First-principles data

HSE06 gives K₂PbCuF₈ [P-1] a maximum magnitude of the atomic-sphere moment μ(Cu) of 0.79 μB.
r2SCAN gives Fe₃Co₈Ga₅ [R-3m] a d(log moment)/d(log volume) of 0.81 and a bulk modulus of 190 GPa.
r2SCAN gives ZnIn₂Ga₆ [P2/m] an interband contribution to ε_2 at 3 eV of 8.8 and an interband contribution to ε_2 at 5 eV of 1.6.
r2SCAN gives RaYbSi₄N₇ [P6₃mc] an ytterbium 5d occupation number per atom of 1.4, a mean energy of the filled ytterbium 5d states measured from the valence band edge of -3.29 eV, an ytterbium 4f occupation number per atom of 13.1, a mean energy of the filled ytterbium 4f states measured from the valence band edge of -1.66 eV, a silicon 3p occupation number per atom of 1.1 and a mean energy of the filled silicon 3p states measured from the valence band edge of -4.85 eV.
r2SCAN + SOC predicts that holes in SrLaCuTe₂S [Cmcm] (remark: The undoped crystal's own electrons and holes change the coefficient by 10 μV/K or more up to 10¹⁸ per cm³ at 900 K, and the second set's often at heavier doping and lower temperature too. Those values hang on the gap, and on giving electrons and holes the same relaxation time. r2SCAN usually makes a gap too narrow. HSE06 gives these bands a gap of 1.07 eV) has a thermopower at 300 K for a doping level of 1e+18 cm⁻³ of 458 uV/K, a thermopower at 300 K for a doping level of 1e+19 cm⁻³ of 271 uV/K, a thermopower at 300 K for a doping level of 1e+20 cm⁻³ of 136 uV/K and a thermopower at 300 K for a doping level of 1e+21 cm⁻³ of 43 uV/K.
r2SCAN+rVV10 with HSE06 band edges predicts that the InP(110) (F-43m)/CuBr(110) (F-43m) interface (remark: not checked against measurements) has a valence band lineup (InP measured from CuBr) of 0.22 eV and a conduction band lineup (InP measured from CuBr) of -0.59 eV.
r2SCAN predicts that CaPd [Pnma] has an unscreened plasma frequency of 2.33 eV, a root-mean-square Fermi velocity of 3.64 ×10⁵ m/s, a bulk resistivity × electron mean free path of 38.3 ×10⁻¹⁶ Ω m², a minimum plasma energy ħω_p of 2.20 eV, a largest principal plasma frequency of 2.49 eV and a product of resistivity and electron mean free path along the most favourable axis of 35.0 ×10⁻¹⁶ Ω m².
r2SCAN gives Rh₂PdGe₂ [P4/mbm] a germanium 4p occupation number per atom of 2.6 and a Ge 4p-band center vs. E_F (occupied states) of -4.58 eV.
perturbation theory (r2SCAN+U) predicts that CsCuO [Cmcm] (temperature: 600, bands: hse06, carriers: holes, doping: 19) has an AMSET input high-frequency relative permittivity of 3.5.
r2SCAN gives CrCo2B4 [Immm] a volume of 7.6 Å^3/atom.
PBEsol predicts that YbPt₂B(11-20) surface [P6₂22] (slab thickness = 3.6 Å) has a surface energy of 1.69 J/m^2.
r2SCAN predicts that RhZn₃Ga [P2₁3] has a principal EFG component V_zz at the Rh site of 0.18 ×10²¹ V/m², a η_Q(Rh) of 0.00, a principal EFG component V_zz at the Zn site of 4.68 ×10²¹ V/m², a η_Q(Zn) of 0.83, a magnitude of C_Q(Zn) of 13.8 MHz and a maximum zinc nuclear quadrupole resonance (NQR) frequency of 3.75 MHz.
r2SCAN predicts that Mn₃Pt [P6₃/mmc] has a magnetization M of 0.92 Bohr magnetons per atom.
r2SCAN + SOC predicts that NaLa₂(CO₃)₃F [P-6m2] has a VB spin splitting of 0.00 meV and a magnitude of the conduction-band spin splitting of 0.00 meV.
r2SCAN+U gives Fe₃V₂W(PO₄)₆ [R3] an E_above_hull of 61 meV/atom and a ρ of 3.85 g/cm3.
r2SCAN gives ordered Sn₀.₇₅Si₀.₂₅O₂ [Immm] a phononic thermal conductivity κ_ph parallel to the crystallographic a axis at 300 K from the BTE at the r2SCAN level of 22.56 W m-1 K-1, a κ_lat,b (300 K, BTE, r2SCAN) of 13.84 W m-1 K-1, a κ_ph ∥ c (300 K, BTE, r2SCAN) of 17.58 W m-1 K-1, a Λ at κ_cum/κ_L = 0.5 (r2SCAN phonon BTE, 300 K) of 55.2 nm, a κ_L (avg., isotopically pure, 300 K, r2SCAN-BTE) of 18.51 W m-1 K-1 and a 4-phonon to total scattering rate ratio for heat-carrying modes (phonon BTE, r2SCAN, 300 K) of 4.8 %.
r2SCAN+rVV10 predicts that amorphous Hf51Al29Ta20 oxide (remark: a learned potential made the glass; this method failed its lab check; its conductivities tend to be low) has a κ_AF at 300 K of 0.769 W m-1 K-1 and a thermal diffusivity (300 K) of 0.319 mm²/s.
r2SCAN shifted to the HSE06 gap gives BiRuSe [P2₁/c] a refractive index in the long-wavelength limit of 4.67, an electronic part of the relative permittivity (ε_el) of 21.8, a RI at 589 nm of 5.05, an optical birefringence (λ → ∞) of 0.369, a birefringence (λ = 589 nm) of 0.845 and a lowest photon energy with direct absorption coefficient α_dir ≥ 1 μm⁻¹ of 1.04 eV.
r2SCAN predicts that ScPd₂Pb [Fm-3m] has a CIE 1976 lightness of 70, an a* (CIELAB colour) of 11, a CIELAB b* (+ yellow, − blue) of 5 and a chroma C* of 12.
r2SCAN+rVV10 predicts that monoclinic GaTe [C2/m] has an RMS atomic displacement (Ga, a axis, 298 K) of 0.132 angstrom, a u_rms(Ga) along b at 298 K of 0.117 angstrom, a root-mean-square displacement of gallium along the c axis at 298 K of 0.127 angstrom, an RMS atomic displacement (Te, a axis, 298 K) of 0.130 angstrom, a u_rms(Te) along b at 298 K of 0.109 angstrom and a root-mean-square displacement of tellurium along the c axis at 298 K of 0.122 angstrom.
r2SCAN+rVV10 gives La₂YScO [P4/mmm] an unscreened intraband plasma energy of 3.89 eV, a minimum unscreened plasma energy over polarizations of 3.71 eV, a position of the lowest plasmon resonance of 8.24 eV, a −ε_1/ε_2 at 633 nm of 0.37, a solar absorptance α_s (opaque) of 37 % and a light transmittance τ_v of a 10 nm layer of 28 %.
r2SCAN predicts that La₃AgSiSe₇ [P6₃] (remark: signs depend on the cell's orientation) has a piezoelectric coefficient d14 of 3.2 pC/N, a piezoelectric coefficient d15 of 8.4 pC/N, a piezoelectric coefficient d31 of 6.1 pC/N and a piezoelectric coefficient d33 of -9.8 pC/N.
HSE06 gives C₈H₁₂FeN₂O₄S [Pmc2₁] a theoretical VBM–CBM gap of 3.93 eV.
optB86b-vdW predicts that Ti₂CuHg [P4/mmm] (remark: doubtful: it includes the strain energy of another functional's geometry) has an enthalpy of mixing ΔH_mix from the P4/mmm end members TiHg and TiCu of 19.76 meV/atom.